## Au7 Rb3 (Cmmm)
r²SCAN with spin–orbit coupling results
remark: The undoped crystal's own electrons and holes change the coefficient by 10 μV/K or more up to 10²¹ per cm³ at 300 K, up to 10²¹ at 600 K and up to 10²¹ at 900 K, and the second set's often at heavier doping and lower temperature too. Those values, of which some even have their sign reversed, hang on the overlap, and on giving electrons and holes the same relaxation time. r2SCAN can close a real gap. HSE06 gives these bands no gap
n_i at 300 K: 8.2e+20 per cm³
n_i at 600 K: 8.5e+20 per cm³
n_i at 900 K: 9.1e+20 per cm³

## ordered Mg0.5Hg0.5S (P-4m2)
r²SCAN with spin–orbit coupling results
n_i at 900 K: 4.6e+15 per cm³

## Ba2TaO3N (Cmcm)
r²SCAN with spin–orbit coupling results
n_i at 900 K: 2.1e+16 per cm³

## C3 Ca3 Se1 (P-6m2)
r²SCAN with spin–orbit coupling results
n_i at 900 K: 4.3e+16 per cm³

## delafossite AgInO2 (R-3m)
r²SCAN with spin–orbit coupling results
remark: The undoped crystal's own electrons and holes change the coefficient by 10 μV/K or more up to 10¹⁸ per cm³ at 600 K and up to 10¹⁹ at 900 K, and the second set's often at heavier doping and lower temperature too. Those values, of which some even have their sign reversed, hang on the gap, and on giving electrons and holes the same relaxation time. r2SCAN usually makes a gap too narrow. HSE06 gives these bands a gap of 1.61 eV
n_i at 600 K: 1.3e+17 per cm³
n_i at 900 K: 2.3e+18 per cm³

## Cu1 In1 Mo2 O8 (C2/c)
r²SCAN with spin–orbit coupling results
remark: The undoped crystal's own electrons and holes change the coefficient by 10 μV/K or more up to 10¹⁹ per cm³ at 600 K and up to 10²⁰ at 900 K, and the second set's often at heavier doping and lower temperature too. Those values, of which some even have their sign reversed, hang on the gap, and on giving electrons and holes the same relaxation time. r2SCAN usually makes a gap too narrow. HSE06 gives these bands a gap of 1.18 eV
n_i at 300 K: 8.4e+15 per cm³
n_i at 600 K: 3.9e+18 per cm³
n_i at 900 K: 4e+19 per cm³

## Al1 Bi1 Hf2 Pd2 (I-42d)
HSE06 with spin–orbit coupling results
n_i at 300 K: 6.6e+14 per cm³
n_i at 600 K: 4.7e+17 per cm³
n_i at 900 K: 6.1e+18 per cm³

## Sb2 Se3 (P21/m)
HSE06 with spin–orbit coupling results
n_i at 300 K: 1.2e+15 per cm³
n_i at 600 K: 2.1e+17 per cm³
n_i at 900 K: 1.8e+18 per cm³

## CuZnGaSe3 (Cm)
r²SCAN with spin–orbit coupling results
remark: The undoped crystal's own electrons and holes change the coefficient by 10 μV/K or more up to 10¹⁸ per cm³ at 600 K and up to 10¹⁹ at 900 K, and the second set's often at heavier doping and lower temperature too. Those values, of which some even have their sign reversed, hang on the gap, and on giving electrons and holes the same relaxation time. r2SCAN usually makes a gap too narrow. HSE06 gives these bands a gap of 1.17 eV
n_i at 300 K: 1.7e+15 per cm³
n_i at 600 K: 3.2e+17 per cm³
n_i at 900 K: 2.4e+18 per cm³

## MgAgAs-type LuNiSb
r²SCAN with spin–orbit coupling results
remark: The undoped crystal's own electrons and holes change the coefficient by 10 μV/K or more up to 10¹⁸ per cm³ at 300 K, up to 10¹⁹ at 600 K and up to 10²⁰ at 900 K, and the second set's often at heavier doping and lower temperature too. Those values hang on the gap, and on giving electrons and holes the same relaxation time. HSE06 gives these bands a gap of 0.31 eV
n_i at 300 K: 1.4e+17 per cm³
n_i at 600 K: 6.7e+18 per cm³
n_i at 900 K: 3.1e+19 per cm³

## Ag2 S4 Sn1 Sr1 (I222)
r²SCAN with spin–orbit coupling results
remark: The undoped crystal's own electrons and holes change the coefficient by 10 μV/K or more up to 10¹⁸ per cm³ at 600 K and up to 10¹⁹ at 900 K, and the second set's often at heavier doping and lower temperature too. Those values hang on the gap, and on giving electrons and holes the same relaxation time. r2SCAN usually makes a gap too narrow. HSE06 gives these bands a gap of 1.11 eV
n_i at 300 K: 1.1e+14 per cm³
n_i at 600 K: 7.8e+16 per cm³
n_i at 900 K: 9.5e+17 per cm³

## Ca1 Pt1 Si1 (P213)
HSE06 with spin–orbit coupling results
n_i at 300 K: 1.3e+21 per cm³
n_i at 600 K: 1.3e+21 per cm³
n_i at 900 K: 1.3e+21 per cm³